Calculated properties

Sn₅AsSe₄ (I4/m); r²SCAN+rVV10; energy above the ground-state hull 50 meV/atom; crystal binding energy relative to isolated atoms 3.47 eV per atom; DOS at the Fermi level 0.30 per eV per atom; unenhanced Sommerfeld coefficient γ 7.0 mJ/(mol K²); volumetric mass density 6.29 g/cc; E_form (SOC) -0.342 eV per atom
GdRhSi₃ (I4mm); r2SCAN meta-GGA; energy above the ground-state hull 0.0 meV/atom; crystal binding energy relative to isolated atoms 5.50 eV per atom; DOS at the Fermi level 0.31 per eV per atom; unenhanced Sommerfeld coefficient γ 3.65 mJ/(mol K²); volumetric mass density 6.73 g/cc
ZrFe₆Ge₄ (R3̄m); r2SCAN meta-GGA; energy above the ground-state hull 4 meV/atom; crystal binding energy relative to isolated atoms 4.69 eV per atom; DOS at the Fermi level 0.35 per eV per atom; unenhanced Sommerfeld coefficient γ 9.0 mJ/(mol K²); volumetric mass density 7.92 g/cc
Ta₆NbIr (Cmmm); r2SCAN meta-GGA; energy above the ground-state hull 40 meV/atom; crystal binding energy relative to isolated atoms 7.90 eV per atom; DOS at the Fermi level 0.94 per eV per atom; unenhanced Sommerfeld coefficient γ 17.68 mJ/(mol K²); volumetric mass density 16.42 g/cc; E_form (SOC) -0.245 eV per atom
La₆Si₂PBr₃ (C2/m); r²SCAN+rVV10; energy above the ground-state hull 0.0 meV/atom; crystal binding energy relative to isolated atoms 5.09 eV per atom; DOS at the Fermi level 0.47 per eV per atom; unenhanced Sommerfeld coefficient γ 13.3 mJ/(mol K²); volumetric mass density 5.41 g/cc
Sr3IrAu (C2/m); r2SCAN meta-GGA; energy above the ground-state hull 69 meV/atom; crystal binding energy relative to isolated atoms 3.62 eV per atom; DOS at the Fermi level 0.59 per eV per atom; unenhanced Sommerfeld coefficient γ 6.95 mJ/(mol K²); volumetric mass density 6.49 g/cc; E_form (SOC) -0.424 eV per atom
TiPdCuAu (I4̄m2); r2SCAN meta-GGA; energy above the ground-state hull 84 meV/atom; crystal binding energy relative to isolated atoms 4.41 eV per atom; DOS at the Fermi level 0.50 per eV per atom; unenhanced Sommerfeld coefficient γ 4.68 mJ/(mol K²); volumetric mass density 11.63 g/cc; E_form (SOC) -0.405 eV per atom
Ba₂AlS₄ (P2₁/m); r²SCAN+rVV10; energy above the ground-state hull 90 meV/atom; crystal binding energy relative to isolated atoms 4.81 eV per atom; DOS at the Fermi level 0.08 per eV per atom; unenhanced Sommerfeld coefficient γ 1.26 mJ/(mol K²); volumetric mass density 3.86 g/cc
Pd₂Cu₈Zn (P1̄); r2SCAN meta-GGA; energy above the ground-state hull 54 meV/atom; crystal binding energy relative to isolated atoms 3.81 eV per atom; DOS at the Fermi level 0.30 per eV per atom; unenhanced Sommerfeld coefficient γ 7.8 mJ/(mol K²); volumetric mass density 9.66 g/cc
YSc₂Cu₃ (P4/mmm); r2SCAN meta-GGA; energy above the ground-state hull 16 meV/atom; crystal binding energy relative to isolated atoms 4.22 eV per atom; DOS at the Fermi level 0.60 per eV per atom; unenhanced Sommerfeld coefficient γ 8.46 mJ/(mol K²); volumetric mass density 5.64 g/cc
Z-phase CrNbN; r2SCAN meta-GGA; energy above the ground-state hull 70 meV/atom; crystal binding energy relative to isolated atoms 5.73 eV per atom; DOS at the Fermi level 0.41 per eV per atom; unenhanced Sommerfeld coefficient γ 2.88 mJ/(mol K²); volumetric mass density 7.78 g/cc
BaMgRuGa₂ (P4/mmm); r2SCAN meta-GGA; energy above the ground-state hull 0.0 meV/atom; crystal binding energy relative to isolated atoms 3.58 eV per atom; DOS at the Fermi level 0.28 per eV per atom; unenhanced Sommerfeld coefficient γ 3.35 mJ/(mol K²); volumetric mass density 5.61 g/cc
Ta5GaP2 (I4/mcm); r2SCAN meta-GGA; energy above the ground-state hull 13 meV/atom; crystal binding energy relative to isolated atoms 6.86 eV per atom; DOS at the Fermi level 0.43 per eV per atom; unenhanced Sommerfeld coefficient γ 8.08 mJ/(mol K²); volumetric mass density 13.72 g/cc; E_form (SOC) -0.695 eV per atom
NiCoSe₂ (P4̄m2); r²SCAN+rVV10; energy above the ground-state hull 88 meV/atom; crystal binding energy relative to isolated atoms 4.08 eV per atom; DOS at the Fermi level 0.57 per eV per atom; unenhanced Sommerfeld coefficient γ 5.40 mJ/(mol K²); volumetric mass density 6.24 g/cc
Mg₂NbRh₃ (P4/mmm); r2SCAN meta-GGA; energy above the ground-state hull 48 meV/atom; crystal binding energy relative to isolated atoms 4.92 eV per atom; DOS at the Fermi level 0.33 per eV per atom; unenhanced Sommerfeld coefficient γ 4.62 mJ/(mol K²); volumetric mass density 8.11 g/cc
CrFeZn2 (P4mm); r2SCAN meta-GGA; energy above the ground-state hull 152 meV/atom; crystal binding energy relative to isolated atoms 2.71 eV per atom; DOS at the Fermi level 0.38 per eV per atom; unenhanced Sommerfeld coefficient γ 3.60 mJ/(mol K²); volumetric mass density 7.41 g/cc
SnGe (F4̄3m); r2SCAN meta-GGA; energy above the ground-state hull 30 meV/atom; crystal binding energy relative to isolated atoms 3.54 eV per atom; DOS at the Fermi level 0.003 per eV per atom; unenhanced Sommerfeld coefficient γ 0.016 mJ/(mol K²); volumetric mass density 5.52 g/cc; E_form (SOC) 0.031 eV per atom
RuRh₂Pt₆ (C2/m); r2SCAN meta-GGA; energy above the ground-state hull 24 meV/atom; crystal binding energy relative to isolated atoms 5.70 eV per atom; DOS at the Fermi level 1.45 per eV per atom; unenhanced Sommerfeld coefficient γ 30.69 mJ/(mol K²); volumetric mass density 18.45 g/cc; E_form (SOC) -0.006 eV per atom
Mg5Pt3 (C2/m); r2SCAN meta-GGA; energy above the ground-state hull 42 meV/atom; crystal binding energy relative to isolated atoms 3.95 eV per atom; DOS at the Fermi level 0.31 per eV per atom; unenhanced Sommerfeld coefficient γ 5.92 mJ/(mol K²); volumetric mass density 8.36 g/cc; E_form (SOC) -0.714 eV per atom
RhBi4Te (C2/c); r²SCAN+rVV10; energy above the ground-state hull 119 meV/atom; crystal binding energy relative to isolated atoms 3.19 eV per atom; DOS at the Fermi level 0.40 per eV per atom; unenhanced Sommerfeld coefficient γ 5.58 mJ/(mol K²); volumetric mass density 10.16 g/cc; E_form (SOC) -0.067 eV per atom
La2Co5Si4 (Fmmm); r2SCAN meta-GGA; energy above the ground-state hull 63 meV/atom; crystal binding energy relative to isolated atoms 5.09 eV per atom; DOS at the Fermi level 0.48 per eV per atom; unenhanced Sommerfeld coefficient γ 12.5 mJ/(mol K²); volumetric mass density 6.60 g/cc
AmZn5 (P6/mmm); r2SCAN meta-GGA; energy above the ground-state hull 0.0 meV/atom; crystal binding energy relative to isolated atoms 1.87 eV per atom; DOS at the Fermi level 0.41 per eV per atom; unenhanced Sommerfeld coefficient γ 5.88 mJ/(mol K²); volumetric mass density 9.14 g/cc; E_form (SOC) -0.263 eV per atom
CaAg₃ (Pmmn); r2SCAN meta-GGA; energy above the ground-state hull 43 meV/atom; crystal binding energy relative to isolated atoms 2.86 eV per atom; DOS at the Fermi level 0.34 per eV per atom; unenhanced Sommerfeld coefficient γ 3.24 mJ/(mol K²); volumetric mass density 7.31 g/cc
RbKAgF₄ (Cmcm); r2SCAN meta-GGA; energy above the ground-state hull 30 meV/atom; crystal binding energy relative to isolated atoms 3.42 eV per atom; DOS at the Fermi level 0.10 per eV per atom; unenhanced Sommerfeld coefficient γ 1.68 mJ/(mol K²); volumetric mass density 3.98 g/cc